Calculated properties

La4Ga2N (space group C2/m, #12) by r2SCAN meta-GGA -> plasma frequency 2.12 eV, rms Fermi velocity 2.63 ×10⁵ m/s, resistivity times mean free path 31.4 ×10⁻¹⁶ Ω m², lowest plasma frequency 1.53 eV, highest plasma frequency 2.83 eV, resistivity times mean free path along best axis 19.6 ×10⁻¹⁶ Ω m²
CsPb(CO3)2 (space group C2/c) by r2SCAN meta-GGA -> plasma frequency 2.13 eV, rms Fermi velocity 3.35 ×10⁵ m/s, resistivity times mean free path 38.5 ×10⁻¹⁶ Ω m², lowest plasma frequency 0.37 eV, highest plasma frequency 2.67 eV, resistivity times mean free path along best axis 24.7 ×10⁻¹⁶ Ω m²
CaMn3V4O12 (space group C2/m, #12) by r²SCAN+U -> plasma frequency 0.41 eV, rms Fermi velocity 1.48 ×10⁵ m/s, resistivity times mean free path 476 ×10⁻¹⁶ Ω m², lowest plasma frequency 0.15 eV, highest plasma frequency 0.54 eV, resistivity times mean free path along best axis 280 ×10⁻¹⁶ Ω m²
Ti8CuBi2 (space group C2/m, #12) by r2SCAN meta-GGA -> plasma frequency 1.47 eV, rms Fermi velocity 1.45 ×10⁵ m/s, resistivity times mean free path 35.8 ×10⁻¹⁶ Ω m², lowest plasma frequency 1.21 eV, highest plasma frequency 1.61 eV, resistivity times mean free path along best axis 30.3 ×10⁻¹⁶ Ω m²
BaAu3As (space group I4mm, #107) by r2SCAN meta-GGA -> plasma frequency 3.61 eV, rms Fermi velocity 6.04 ×10⁵ m/s, resistivity times mean free path 25.5 ×10⁻¹⁶ Ω m², lowest plasma frequency 3.07 eV, highest plasma frequency 4.50 eV, resistivity times mean free path along best axis 19.0 ×10⁻¹⁶ Ω m²
ErS2 (space group P4/nmm) by r2SCAN meta-GGA -> plasma frequency 5.57 eV, rms Fermi velocity 13.2 ×10⁵ m/s, resistivity times mean free path 21.0 ×10⁻¹⁶ Ω m², lowest plasma frequency 0.28 eV, highest plasma frequency 6.82 eV, resistivity times mean free path along best axis 14.0 ×10⁻¹⁶ Ω m²
Rb2CePaSe4 (space group P2/m, #10) by r²SCAN+rVV10 -> plasma frequency 0.86 eV, rms Fermi velocity 1.70 ×10⁵ m/s, resistivity times mean free path 121 ×10⁻¹⁶ Ω m², lowest plasma frequency 0.75 eV, highest plasma frequency 0.97 eV, resistivity times mean free path along best axis 89.7 ×10⁻¹⁶ Ω m²
Pd5Al2Si (space group Pbam) by r2SCAN meta-GGA -> plasma frequency 4.31 eV, rms Fermi velocity 5.36 ×10⁵ m/s, resistivity times mean free path 15.0 ×10⁻¹⁶ Ω m², lowest plasma frequency 3.74 eV, highest plasma frequency 5.02 eV, resistivity times mean free path along best axis 11.4 ×10⁻¹⁶ Ω m²
Y4IrAg3 (space group R-3m, #166) by r2SCAN meta-GGA -> plasma frequency 4.47 eV, rms Fermi velocity 5.06 ×10⁵ m/s, resistivity times mean free path 13.0 ×10⁻¹⁶ Ω m², lowest plasma frequency 4.23 eV, highest plasma frequency 4.59 eV, resistivity times mean free path along best axis 12.4 ×10⁻¹⁶ Ω m²
Y6ScSe8 (space group Fm-3m, #225) by r²SCAN+rVV10 -> plasma frequency 4.10 eV, rms Fermi velocity 6.29 ×10⁵ m/s, resistivity times mean free path 19.8 ×10⁻¹⁶ Ω m²
Sc3Ir2Sn3 (space group P-62m) by r2SCAN meta-GGA -> plasma frequency 4.03 eV, rms Fermi velocity 5.84 ×10⁵ m/s, resistivity times mean free path 19.7 ×10⁻¹⁶ Ω m², lowest plasma frequency 3.31 eV, highest plasma frequency 5.18 eV, resistivity times mean free path along best axis 13.8 ×10⁻¹⁶ Ω m²
LaNb2Ga4 (space group I4/mmm, #139) by r2SCAN meta-GGA -> plasma frequency 3.12 eV, rms Fermi velocity 3.55 ×10⁵ m/s, resistivity times mean free path 19.7 ×10⁻¹⁶ Ω m², lowest plasma frequency 2.67 eV, highest plasma frequency 3.85 eV, resistivity times mean free path along best axis 14.4 ×10⁻¹⁶ Ω m²
La2FePt3Si4 (space group P-4m2) by r2SCAN meta-GGA -> plasma frequency 2.05 eV, rms Fermi velocity 2.72 ×10⁵ m/s, resistivity times mean free path 36.8 ×10⁻¹⁶ Ω m², lowest plasma frequency 1.20 eV, highest plasma frequency 2.37 eV, resistivity times mean free path along best axis 29.2 ×10⁻¹⁶ Ω m²
VFeB3 (space group Cmcm, #63) by r2SCAN meta-GGA -> plasma frequency 3.26 eV, rms Fermi velocity 2.99 ×10⁵ m/s, resistivity times mean free path 15.0 ×10⁻¹⁶ Ω m², lowest plasma frequency 2.18 eV, highest plasma frequency 3.70 eV, resistivity times mean free path along best axis 11.4 ×10⁻¹⁶ Ω m²
BaMg3Ag2 (space group P6/mmm) by r2SCAN meta-GGA -> plasma frequency 3.97 eV, rms Fermi velocity 5.42 ×10⁵ m/s, resistivity times mean free path 18.8 ×10⁻¹⁶ Ω m², lowest plasma frequency 3.06 eV, highest plasma frequency 5.34 eV, resistivity times mean free path along best axis 11.7 ×10⁻¹⁶ Ω m²
Sr2AgZn (space group Fm-3m) by r2SCAN meta-GGA -> plasma frequency 5.10 eV, rms Fermi velocity 5.88 ×10⁵ m/s, resistivity times mean free path 12.1 ×10⁻¹⁶ Ω m²
SrNbRuAs2 (space group I-4m2) by r2SCAN meta-GGA -> plasma frequency 2.66 eV, rms Fermi velocity 3.60 ×10⁵ m/s, resistivity times mean free path 26.4 ×10⁻¹⁶ Ω m², lowest plasma frequency 1.05 eV, highest plasma frequency 3.17 eV, resistivity times mean free path along best axis 18.9 ×10⁻¹⁶ Ω m²
Ca2IrCu3 (space group R-3m) by r2SCAN meta-GGA -> plasma frequency 3.80 eV, rms Fermi velocity 5.37 ×10⁵ m/s, resistivity times mean free path 19.0 ×10⁻¹⁶ Ω m², lowest plasma frequency 3.64 eV, highest plasma frequency 4.10 eV, resistivity times mean free path along best axis 16.5 ×10⁻¹⁶ Ω m²
Ca2Zn3Ga (space group Cm, #8) by r2SCAN meta-GGA -> plasma frequency 4.17 eV, rms Fermi velocity 6.16 ×10⁵ m/s, resistivity times mean free path 19.2 ×10⁻¹⁶ Ω m², lowest plasma frequency 3.12 eV, highest plasma frequency 4.80 eV, resistivity times mean free path along best axis 14.6 ×10⁻¹⁶ Ω m²
Sc2CoPtC (space group P4/mmm, #123) by r2SCAN meta-GGA -> plasma frequency 4.29 eV, rms Fermi velocity 4.94 ×10⁵ m/s, resistivity times mean free path 14.0 ×10⁻¹⁶ Ω m², lowest plasma frequency 3.31 eV, highest plasma frequency 5.78 eV, resistivity times mean free path along best axis 8.14 ×10⁻¹⁶ Ω m²
Zr2Cr3Ir (space group Cmcm, #63) by r2SCAN meta-GGA -> plasma frequency 2.49 eV, rms Fermi velocity 2.23 ×10⁵ m/s, resistivity times mean free path 18.8 ×10⁻¹⁶ Ω m², lowest plasma frequency 2.32 eV, highest plasma frequency 2.64 eV, resistivity times mean free path along best axis 15.9 ×10⁻¹⁶ Ω m²
AgMnOS (space group P4/nmm, #129) by r2SCAN meta-GGA -> plasma frequency 3.00 eV, rms Fermi velocity 4.53 ×10⁵ m/s, resistivity times mean free path 27.7 ×10⁻¹⁶ Ω m², lowest plasma frequency 0.06 eV, highest plasma frequency 3.67 eV, resistivity times mean free path along best axis 18.5 ×10⁻¹⁶ Ω m²
Y2Pd4ZnSn3 (space group P-4m2) by r2SCAN meta-GGA -> plasma frequency 4.44 eV, rms Fermi velocity 5.52 ×10⁵ m/s, resistivity times mean free path 14.4 ×10⁻¹⁶ Ω m², lowest plasma frequency 3.20 eV, highest plasma frequency 4.94 eV, resistivity times mean free path along best axis 11.5 ×10⁻¹⁶ Ω m²
Hf2GaAs3 (space group P-4m2, #115) by r2SCAN meta-GGA -> plasma frequency 4.20 eV, rms Fermi velocity 6.65 ×10⁵ m/s, resistivity times mean free path 19.8 ×10⁻¹⁶ Ω m², lowest plasma frequency 2.33 eV, highest plasma frequency 4.87 eV, resistivity times mean free path along best axis 14.9 ×10⁻¹⁶ Ω m²
Sc2Zn3In (space group Fmmm, #69) by r2SCAN meta-GGA -> plasma frequency 4.34 eV, rms Fermi velocity 5.12 ×10⁵ m/s, resistivity times mean free path 14.2 ×10⁻¹⁶ Ω m², lowest plasma frequency 3.60 eV, highest plasma frequency 5.30 eV, resistivity times mean free path along best axis 10.2 ×10⁻¹⁶ Ω m²
SrCuZnAl (space group R3m, #160) by r2SCAN meta-GGA -> plasma frequency 5.23 eV, rms Fermi velocity 7.80 ×10⁵ m/s, resistivity times mean free path 15.1 ×10⁻¹⁶ Ω m², lowest plasma frequency 3.20 eV, highest plasma frequency 5.99 eV, resistivity times mean free path along best axis 12.0 ×10⁻¹⁶ Ω m²
La6Ir2Pt (space group P-31m, #162) by r2SCAN meta-GGA -> plasma frequency 2.70 eV, rms Fermi velocity 3.61 ×10⁵ m/s, resistivity times mean free path 25.8 ×10⁻¹⁶ Ω m², lowest plasma frequency 2.52 eV, highest plasma frequency 3.05 eV, resistivity times mean free path along best axis 21.6 ×10⁻¹⁶ Ω m²
Mg8In2Ga (space group C2/m) by r2SCAN meta-GGA -> plasma frequency 6.77 eV, rms Fermi velocity 10.1 ×10⁵ m/s, resistivity times mean free path 11.4 ×10⁻¹⁶ Ω m², lowest plasma frequency 6.65 eV, highest plasma frequency 6.87 eV, resistivity times mean free path along best axis 11.1 ×10⁻¹⁶ Ω m²
Au5In2 (space group C2/m, #12) by r2SCAN meta-GGA -> plasma frequency 6.65 eV, rms Fermi velocity 10.5 ×10⁵ m/s, resistivity times mean free path 12.4 ×10⁻¹⁶ Ω m², lowest plasma frequency 5.87 eV, highest plasma frequency 7.65 eV, resistivity times mean free path along best axis 9.20 ×10⁻¹⁶ Ω m²
ScPtCu (space group Cmcm, #63) by r2SCAN meta-GGA -> plasma frequency 4.63 eV, rms Fermi velocity 5.65 ×10⁵ m/s, resistivity times mean free path 14.4 ×10⁻¹⁶ Ω m², lowest plasma frequency 4.14 eV, highest plasma frequency 5.17 eV, resistivity times mean free path along best axis 11.4 ×10⁻¹⁶ Ω m²
Ru5Ir3 (space group Pmm2) by r2SCAN meta-GGA -> plasma frequency 7.34 eV, rms Fermi velocity 6.03 ×10⁵ m/s, resistivity times mean free path 5.83 ×10⁻¹⁶ Ω m², lowest plasma frequency 6.86 eV, highest plasma frequency 7.99 eV, resistivity times mean free path along best axis 5.09 ×10⁻¹⁶ Ω m²
Ca2LaYSe4 (space group P2/m, #10) by r²SCAN+rVV10 -> plasma frequency 3.97 eV, rms Fermi velocity 6.30 ×10⁵ m/s, resistivity times mean free path 20.5 ×10⁻¹⁶ Ω m², lowest plasma frequency 3.33 eV, highest plasma frequency 4.32 eV, resistivity times mean free path along best axis 17.7 ×10⁻¹⁶ Ω m²